Simulation summary

| crystal | space group | functional | remark | result |
|---|---|---|---|---|
| Ag2ScInO4 | P-3m1 | r²SCAN+SOC | The undoped crystal's own electrons and holes change the coefficient by 10 μV/K or more up to 10¹⁸ per cm³ at 900 K, and the second set's often at heavier doping and lower temperature too. Those values hang on the gap, and on giving electrons and holes the same relaxation time. r2SCAN usually makes a gap too narrow. HSE06 gives these bands a gap of 2.16 eV | intrinsic σ/τ along the a axis at 900 K 0.0069 ×10¹⁸ per Ω m s; c-axis electrical conductivity per relaxation time σ/τ of the undoped material at 900 K 0.0055 ×10¹⁸ per Ω m s |
| SrCaMg₂Sn₂ | P3m1, No. 156 | r²SCAN+SOC | The undoped crystal's own electrons and holes change the coefficient by 10 μV/K or more up to 10²⁰ per cm³ at 300 K, up to 10²⁰ at 600 K and up to 10²⁰ at 900 K, and the second set's often at heavier doping and lower temperature too. Those values, of which some even have their sign reversed, hang on the overlap, and on giving electrons and holes the same relaxation time. r2SCAN can close a real gap. HSE06 gives these bands no gap | electrical conductivity per relaxation time σ/τ of the undoped material at 300 K 31 ×10¹⁸ per Ω m s; electrical conductivity per relaxation time σ/τ of the undoped material at 600 K 33 ×10¹⁸ per Ω m s; electrical conductivity per relaxation time σ/τ of the undoped material at 900 K 37 ×10¹⁸ per Ω m s |
| Sr₂AuP | P2₁/m, No. 11 | r²SCAN+SOC | The undoped crystal's own electrons and holes change the coefficient by 10 μV/K or more up to 10¹⁹ per cm³ at 900 K, and the second set's often at heavier doping and lower temperature too. Those values hang on the gap, and on giving electrons and holes the same relaxation time. r2SCAN usually makes a gap too narrow. HSE06 gives these bands a gap of 1.18 eV | electrical conductivity per relaxation time σ/τ of the undoped material at 600 K 0.00080 ×10¹⁸ per Ω m s; electrical conductivity per relaxation time σ/τ of the undoped material at 900 K 0.035 ×10¹⁸ per Ω m s |
| AgCu₂PS₄ | Pmn2₁, No. 31 | r²SCAN+SOC | - | intrinsic σ/τ along the a axis at 900 K 0.00047 ×10¹⁸ per Ω m s; ratio of b-axis electrical conductivity to relaxation time at 900 K without doping 0.00027 ×10¹⁸ per Ω m s; c-axis electrical conductivity per relaxation time σ/τ of the undoped material at 900 K 0.00034 ×10¹⁸ per Ω m s |
| PrCd3P3 | P63/mmc | hybrid DFT (HSE06) | - | intrinsic σ/τ along the a axis at 600 K 0.00087 ×10¹⁸ per Ω m s; intrinsic σ/τ along the a axis at 900 K 0.038 ×10¹⁸ per Ω m s |
| wurtzite CdTe | P63mc | r²SCAN+SOC | The undoped crystal's own electrons and holes change the coefficient by 10 μV/K or more up to 10¹⁸ per cm³ at 900 K, and the second set's often at heavier doping and lower temperature too. Those values hang on the gap, and on giving electrons and holes the same relaxation time. r2SCAN usually makes a gap too narrow. HSE06 gives these bands a gap of 1.32 eV | electrical conductivity per relaxation time σ/τ of the undoped material at 600 K 0.00017 ×10¹⁸ per Ω m s; electrical conductivity per relaxation time σ/τ of the undoped material at 900 K 0.0084 ×10¹⁸ per Ω m s |
| HfTiS₆ | Pm, No. 6 | r²SCAN+SOC | The undoped crystal's own electrons and holes change the coefficient by 10 μV/K or more up to 10¹⁹ per cm³ at 900 K, and the second set's often at heavier doping and lower temperature too. Those values hang on the gap, and on giving electrons and holes the same relaxation time. r2SCAN usually makes a gap too narrow. HSE06 gives these bands a gap of 1.46 eV | electrical conductivity per relaxation time σ/τ of the undoped material in its most conductive direction at 600 K 0.0050 ×10¹⁸ per Ω m s; electrical conductivity per relaxation time σ/τ of the undoped material in its most conductive direction at 900 K 0.15 ×10¹⁸ per Ω m s; undoped σ/τ along the second-best conducting axis at 600 K 0.0021 ×10¹⁸ per Ω m s; undoped σ/τ along the second-best conducting axis at 900 K 0.045 ×10¹⁸ per Ω m s; electrical conductivity divided by relaxation time (undoped, third-best conducting axis, 600 K) 0.00015 ×10¹⁸ per Ω m s; electrical conductivity divided by relaxation time (undoped, third-best conducting axis, 900 K) 0.0039 ×10¹⁸ per Ω m s |
| NdZnAsO | P4/nmm, No. 129 | hybrid DFT (HSE06) | - | intrinsic σ/τ along the a axis at 900 K 0.00076 ×10¹⁸ per Ω m s; c-axis electrical conductivity per relaxation time σ/τ of the undoped material at 900 K 0.00010 ×10¹⁸ per Ω m s |
| CaIrIn₄ | Pmma, No. 51 | r²SCAN+SOC | The undoped crystal's own electrons and holes change the coefficient by 10 μV/K or more up to 10²¹ per cm³ at 300 K, up to 10²¹ at 600 K and up to 10²¹ at 900 K, and the second set's often at heavier doping and lower temperature too. Those values, of which some even have their sign reversed, hang on the overlap, and on giving electrons and holes the same relaxation time. HSE06 gives these bands no gap | electrical conductivity per relaxation time σ/τ of the undoped material at 300 K 220 ×10¹⁸ per Ω m s; electrical conductivity per relaxation time σ/τ of the undoped material at 600 K 220 ×10¹⁸ per Ω m s; electrical conductivity per relaxation time σ/τ of the undoped material at 900 K 220 ×10¹⁸ per Ω m s |
| Ag2CdSnTe2Se2 | Fmm2 | r²SCAN+SOC | The undoped crystal's own electrons and holes change the coefficient by 10 μV/K or more up to 10¹⁹ per cm³ at 300 K, up to 10²⁰ at 600 K and up to 10²⁰ at 900 K, and the second set's often at heavier doping and lower temperature too. Those values, of which some even have their sign reversed, hang on the gap, and on giving electrons and holes the same relaxation time. r2SCAN usually makes a gap too narrow. HSE06 gives these bands a gap of 0.35 eV | c-axis electrical conductivity per relaxation time σ/τ of the undoped material at 300 K 0.33 ×10¹⁸ per Ω m s; c-axis electrical conductivity per relaxation time σ/τ of the undoped material at 600 K 1.2 ×10¹⁸ per Ω m s; c-axis electrical conductivity per relaxation time σ/τ of the undoped material at 900 K 2.6 ×10¹⁸ per Ω m s |
| RhAs₂ | P2₁/c, No. 14 | r²SCAN+SOC | The undoped crystal's own electrons and holes change the coefficient by 10 μV/K or more up to 10¹⁹ per cm³ at 600 K and up to 10²⁰ at 900 K, and the second set's often at heavier doping and lower temperature too. Those values hang on the gap, and on giving electrons and holes the same relaxation time. r2SCAN usually makes a gap too narrow. HSE06 gives these bands a gap of 0.68 eV | electrical conductivity per relaxation time σ/τ of the undoped material at 300 K 0.00098 ×10¹⁸ per Ω m s; electrical conductivity per relaxation time σ/τ of the undoped material at 600 K 0.20 ×10¹⁸ per Ω m s; electrical conductivity per relaxation time σ/τ of the undoped material at 900 K 1.7 ×10¹⁸ per Ω m s |
| Ba2SrAl2As4 | C2/m | r²SCAN+SOC | The undoped crystal's own electrons and holes change the coefficient by 10 μV/K or more up to 10¹⁸ per cm³ at 600 K and up to 10¹⁹ at 900 K, and the second set's often at heavier doping and lower temperature too. Those values, of which some even have their sign reversed, hang on the gap, and on giving electrons and holes the same relaxation time. r2SCAN usually makes a gap too narrow. HSE06 gives these bands a gap of 0.76 eV | electrical conductivity per relaxation time σ/τ of the undoped material at 300 K 8.1e-05 ×10¹⁸ per Ω m s; electrical conductivity per relaxation time σ/τ of the undoped material at 600 K 0.038 ×10¹⁸ per Ω m s; electrical conductivity per relaxation time σ/τ of the undoped material at 900 K 0.39 ×10¹⁸ per Ω m s |
| Ba5Ti2N6 | P-1 | r²SCAN+SOC | - | electrical conductivity per relaxation time σ/τ of the undoped material at 900 K 0.00012 ×10¹⁸ per Ω m s |
| YBiO₄ | P2₁/c, No. 14 | r²SCAN+SOC | The undoped crystal's own electrons and holes change the coefficient by 10 μV/K or more up to 10¹⁸ per cm³ at 900 K, and the second set's often at heavier doping and lower temperature too. Those values hang on the gap, and on giving electrons and holes the same relaxation time. r2SCAN usually makes a gap too narrow. HSE06 gives these bands a gap of 2.29 eV; The holes are so heavy that they may hop rather than move in bands, which the calculation assumes | electrical conductivity per relaxation time σ/τ of the undoped material at 900 K 0.0020 ×10¹⁸ per Ω m s |
| HfS₂ | P6₃/mmc, No. 194 | r²SCAN+SOC | The undoped crystal's own electrons and holes change the coefficient by 10 μV/K or more up to 10¹⁸ per cm³ at 900 K, and the second set's often at heavier doping and lower temperature too. Those values hang on the gap, and on giving electrons and holes the same relaxation time. r2SCAN usually makes a gap too narrow. HSE06 gives these bands a gap of 1.82 eV | intrinsic σ/τ along the a axis at 900 K 0.0056 ×10¹⁸ per Ω m s; c-axis electrical conductivity per relaxation time σ/τ of the undoped material at 900 K 0.0049 ×10¹⁸ per Ω m s |
| Sr4ZrN4 | P-1 | HSE06+SOC | - | electrical conductivity per relaxation time σ/τ of the undoped material at 900 K 0.00014 ×10¹⁸ per Ω m s |